crystal & space group & method & result & expt. \\
\hline
cubic Sc-Mg compound ScMg$_{3}$ & Pm-3m & DFT-r2SCAN & energy above hull 0.0 meV/atom; cohesive energy 2.32 eV/atom; states at Fermi level 0.97 per eV per atom; unenhanced Sommerfeld coefficient 9.16 mJ/(mol K²); density 2.14 g/cm³ & - \\
wurtzite HgTe & P6$_{3}$mc & r2SCAN+rVV10 & energy above hull 8 meV/atom; cohesive energy 1.78 eV/atom; states at Fermi level 0.004 per eV per atom; unenhanced Sommerfeld coefficient 0.02 mJ/(mol K²); density 7.84 g/cm³; formation energy with spin-orbit coupling -0.170 eV/atom & HgTe (F-43m): cohesive energy 295 kJ/mol (heats of formation), formation enthalpy -7.6 kcal/mol (298 K); HgTe (zincblende, F-43m): density 8.12 g/cm³ (calculated from unit cell) \\
cubic vanadium gallium nitride (V$_{3}$Ga$_{2}$N) & P4$_{1}$32 & DFT-r2SCAN & energy above hull 5 meV/atom; cohesive energy 4.77 eV/atom; states at Fermi level 0.45 per eV per atom; unenhanced Sommerfeld coefficient 6.42 mJ/(mol K²); density 7.22 g/cm³ & density 7.01 g/cm³ (cubic, calculated from lattice parameter) \\
orthorhombic Hf-Ta-Ru compound HfTa$_{5}$Ru$_{6}$ & Cmmm & DFT-r2SCAN & energy above hull 75 meV/atom; cohesive energy 7.42 eV/atom; states at Fermi level 0.94 per eV per atom; unenhanced Sommerfeld coefficient 26.4 mJ/(mol K²); density 14.65 g/cm³; formation energy with spin-orbit coupling -0.438 eV/atom & - \\
Ag5As & Cmmm & DFT-r2SCAN & energy above hull 62 meV/atom; cohesive energy 2.81 eV/atom; states at Fermi level 0.27 per eV per atom; unenhanced Sommerfeld coefficient 3.78 mJ/(mol K²); density 9.69 g/cm³ & - \\
hexagonal calcium copper germanide (Ca$_{2}$Cu$_{3}$Ge) & P6$_{3}$/mmc & DFT-r2SCAN & energy above hull 89 meV/atom; cohesive energy 3.57 eV/atom; states at Fermi level 0.44 per eV per atom; unenhanced Sommerfeld coefficient 6.24 mJ/(mol K²); density 5.46 g/cm³ & - \\
Ti5Si2Sb2 & Cmce & DFT-r2SCAN & energy above hull 0.0 meV/atom; cohesive energy 4.93 eV/atom; states at Fermi level 0.63 per eV per atom; unenhanced Sommerfeld coefficient 13.41 mJ/(mol K²); density 5.69 g/cm³; formation energy with spin-orbit coupling -0.728 eV/atom & - \\
orthorhombic Ca-Pd compound Ca$_{4}$Pd & Ibam & DFT-r2SCAN & energy above hull 47 meV/atom; cohesive energy 2.78 eV/atom; states at Fermi level 0.75 per eV per atom; unenhanced Sommerfeld coefficient 8.85 mJ/(mol K²); density 2.55 g/cm³ & - \\
ScTiCu4ZnAl & P4/mmm & DFT-r2SCAN & energy above hull 2 meV/atom; cohesive energy 3.99 eV/atom; states at Fermi level 0.42 per eV per atom; unenhanced Sommerfeld coefficient 7.84 mJ/(mol K²); density 6.60 g/cm³ & - \\
rhombohedral rubidium mercury fluoride (Rb$_{6}$HgF$_{12}$) & R-3 & DFT-r2SCAN & energy above hull 64 meV/atom; cohesive energy 2.95 eV/atom; states at Fermi level 0.58 per eV per atom; unenhanced Sommerfeld coefficient 26.2 mJ/(mol K²); density 3.70 g/cm³; formation energy with spin-orbit coupling -2.140 eV/atom & - \\
orthorhombic Y-Hf-Ir compound YHfIr & Pnma & DFT-r2SCAN & energy above hull 0.0 meV/atom; cohesive energy 6.72 eV/atom; states at Fermi level 0.79 per eV per atom; unenhanced Sommerfeld coefficient 5.61 mJ/(mol K²); density 11.54 g/cm³; formation energy with spin-orbit coupling -0.856 eV/atom & - \\
monoclinic calcium gallium bismuth arsenide (Ca$_{2}$GaBiAs) & P2$_{1}$/m & r2SCAN+rVV10 & energy above hull 117 meV/atom; cohesive energy 3.46 eV/atom; states at Fermi level 0.41 per eV per atom; unenhanced Sommerfeld coefficient 4.85 mJ/(mol K²); density 5.09 g/cm³; formation energy with spin-orbit coupling -0.834 eV/atom & - \\
tetragonal Y-Mg-Cu compound YMg$_{4}$Cu$_{2}$ & P4$_{2}$/mnm & DFT-r2SCAN & energy above hull 41 meV/atom; cohesive energy 2.78 eV/atom; states at Fermi level 0.55 per eV per atom; unenhanced Sommerfeld coefficient 9.10 mJ/(mol K²); density 3.67 g/cm³ & - \\
tetragonal Mg-Au-Sn compound Mg$_{2}$Au$_{2}$Sn & P4/mbm & DFT-r2SCAN & energy above hull 90 meV/atom; cohesive energy 3.14 eV/atom; states at Fermi level 0.27 per eV per atom; unenhanced Sommerfeld coefficient 3.15 mJ/(mol K²); density 9.56 g/cm³; formation energy with spin-orbit coupling -0.445 eV/atom & - \\
orthorhombic Hf-Nb-In compound Hf$_{6}$NbIn$_{5}$ & Cmmm & DFT-r2SCAN & energy above hull 23 meV/atom; cohesive energy 4.93 eV/atom; states at Fermi level 0.56 per eV per atom; unenhanced Sommerfeld coefficient 15.7 mJ/(mol K²); density 11.36 g/cm³; formation energy with spin-orbit coupling -0.216 eV/atom & - \\
orthorhombic La-In compound LaIn$_{5}$ & Immm & DFT-r2SCAN & energy above hull 18 meV/atom; cohesive energy 3.04 eV/atom; states at Fermi level 0.44 per eV per atom; unenhanced Sommerfeld coefficient 6.24 mJ/(mol K²); density 7.38 g/cm³ & - \\
monoclinic Sr-Pd-Zn compound Sr$_{3}$PdZn & P2$_{1}$/m & DFT-r2SCAN & energy above hull 45 meV/atom; cohesive energy 2.52 eV/atom; states at Fermi level 0.83 per eV per atom; unenhanced Sommerfeld coefficient 9.75 mJ/(mol K²); density 4.14 g/cm³ & - \\
orthorhombic Zr-Co-Au compound Zr$_{6}$Co$_{2}$Au & Immm & DFT-r2SCAN & energy above hull 69 meV/atom; cohesive energy 5.46 eV/atom; states at Fermi level 0.79 per eV per atom; unenhanced Sommerfeld coefficient 16.83 mJ/(mol K²); density 8.13 g/cm³; formation energy with spin-orbit coupling -0.252 eV/atom & - \\
tetragonal Ti-Co-Pt compound TiCoPt$_{2}$ & I4/mmm & DFT-r2SCAN & energy above hull 0.0 meV/atom; cohesive energy 5.95 eV/atom; states at Fermi level 0.44 per eV per atom; unenhanced Sommerfeld coefficient 4.12 mJ/(mol K²); density 14.57 g/cm³; formation energy with spin-orbit coupling -0.751 eV/atom & - \\
orthorhombic niobium manganese germanide (NbMnGe) & Pnma & DFT-r2SCAN & energy above hull 16 meV/atom; cohesive energy 4.93 eV/atom; states at Fermi level 0.51 per eV per atom; unenhanced Sommerfeld coefficient 3.60 mJ/(mol K²); density 8.10 g/cm³ & - \\
tetragonal manganese cobalt indium nitride (Mn$_{2}$CoInN) & P4/mmm & DFT-r2SCAN & energy above hull 140 meV/atom; cohesive energy 3.87 eV/atom; states at Fermi level 0.30 per eV per atom; unenhanced Sommerfeld coefficient 3.50 mJ/(mol K²); density 7.72 g/cm³ & - \\
tetragonal barium rhodium oxide (Ba$_{2}$RhO$_{4}$) & I4$_{1}$/acd & DFT-r2SCAN & energy above hull 10 meV/atom; cohesive energy 5.13 eV/atom; states at Fermi level 0.39 per eV per atom; unenhanced Sommerfeld coefficient 6.44 mJ/(mol K²); density 6.86 g/cm³ & - \\
monoclinic Fe-Rh-Ir compound Fe$_{2}$Rh$_{3}$Ir$_{5}$ & C2/m & DFT-r2SCAN & energy above hull 30 meV/atom; cohesive energy 6.21 eV/atom; states at Fermi level 0.82 per eV per atom; unenhanced Sommerfeld coefficient 19.4 mJ/(mol K²); density 16.7 g/cm³; formation energy with spin-orbit coupling -0.085 eV/atom & - \\
monoclinic La-Ag-Sn compound La$_{2}$Ag$_{3}$Sn$_{2}$ & C2/m & DFT-r2SCAN & energy above hull 110 meV/atom; cohesive energy 3.79 eV/atom; states at Fermi level 0.55 per eV per atom; unenhanced Sommerfeld coefficient 9.10 mJ/(mol K²); density 7.84 g/cm³; formation energy with spin-orbit coupling -0.511 eV/atom & - \\